compound  space group  system  theory  remark  result
BiTeU  P4/nmm  +3% biaxial strain in the (001) plane, other dimensions held  mBEEF  -  near-Fermi-level density of states (DOS, window half-width ≈ 0.2 eV) 1.018 states/eV per atom; spin polarisation of the electronic states near the Fermi level 79.42 %; highest spin moment of any atom 2.738 Bohr magnetons
ZrRhAl  P-62m  -  DFT-HSE06  -  near-Fermi-level density of states (DOS, window half-width ≈ 0.2 eV) 0.454 states/eV per atom
Rh<sub>8</sub>Ru  I4/mmm  -  DFT-HSE06  -  near-Fermi-level density of states (DOS, window half-width ≈ 0.2 eV) 0.772 states/eV per atom
Co<sub>4</sub>Pd<sub>3</sub>  Immm  (1 0 0) facet, 6.5 Å film  DFT-r2SCAN  -  near-Fermi-level density of states (DOS, window half-width ≈ 0.2 eV) 0.685 states/eV per atom; spin polarisation of the electronic states near the Fermi level -54.25 %; highest spin moment of any atom 2.131 Bohr magnetons
SbSc<sub>3</sub>Te<sub>2</sub>  Immm  -  DFT-HSE06  -  near-Fermi-level density of states (DOS, window half-width ≈ 0.2 eV) 0.485 states/eV per atom
Ca<sub>4</sub>Mg<sub>3</sub>  R-3  (11-20) facet, 14.9 Å film  DFT-PBEsol  -  near-Fermi-level density of states (DOS, window half-width ≈ 0.2 eV) 1.016 states/eV per atom
Fe<sub>5</sub>Ni<sub>2</sub>PdPt<sub>2</sub>  P4/mmm  (1 1 0) facet, 7.4 Å film  DFT-PBEsol  -  near-Fermi-level density of states (DOS, window half-width ≈ 0.2 eV) 1.012 states/eV per atom; spin polarisation of the electronic states near the Fermi level -57.33 %; highest spin moment of any atom 3.128 Bohr magnetons
Al<sub>4</sub>Co<sub>5</sub>Ge  P4/mmm  -0.5% uniaxial strain along [001]  DFT (LDA)  -  near-Fermi-level density of states (DOS, window half-width ≈ 0.2 eV) 0.702 states/eV per atom; spin polarisation of the electronic states near the Fermi level 7.22 %; highest spin moment of any atom 0.319 Bohr magnetons
Al<sub>2</sub>LaPt<sub>2</sub>  P4/nmm  -  MS0  -  near-Fermi-level density of states (DOS, window half-width ≈ 0.2 eV) 0.762 states/eV per atom
VNbMoP$_3$  R3  under biaxial strain of +1.6% in the (0001) plane  DFT (LDA)  -  near-Fermi-level density of states (DOS, window half-width ≈ 0.2 eV) 0.472 states/eV per atom; strain energy per atom 5.790 meV/atom; mean biaxial stress (tension positive) 4.306 GPa
Mo<sub>8</sub>V  I4/mmm  -  DFT-HSE06  -  near-Fermi-level density of states (DOS, window half-width ≈ 0.2 eV) 0.415 states/eV per atom
Fe<sub>2</sub>MnNi  P3m1  (11-20) facet, 3.7 Å film  DFT-PBEsol  -  near-Fermi-level density of states (DOS, window half-width ≈ 0.2 eV) 1.150 states/eV per atom; spin polarisation of the electronic states near the Fermi level -36.68 %; highest spin moment of any atom 3.828 Bohr magnetons
ZrAl3  Pm-3m  at 12 GPa  HISS  -  near-Fermi-level density of states (DOS, window half-width ≈ 0.2 eV) 0.374 states/eV per atom; average electron speed at the Fermi level 8.261 10⁵ m/s
FeZn<sub>5</sub>  R32  -  DFT-PBEsol  not the ground state  near-Fermi-level density of states (DOS, window half-width ≈ 0.2 eV) 0.713 states/eV per atom; spin polarisation of the electronic states near the Fermi level -57.65 %; highest spin moment of any atom 1.478 Bohr magnetons
SeTeZr  C2/m  +0.8% uniaxial strain along [010]  SOGGA  -  near-Fermi-level density of states (DOS, window half-width ≈ 0.2 eV) 0.151 states/eV per atom
Y3Pd2In3  P-62m  -  HSEsol  -  near-Fermi-level density of states (DOS, window half-width ≈ 0.2 eV) 0.492 states/eV per atom